Computed values

r2SCAN predicts that LaB2O4Cl [P-1] (at 600 K) has a frequency below which phonons contribute 50% of κ_L of 421 cm-1 and a frequency below which phonons contribute 90% of κ_L of 940 cm-1.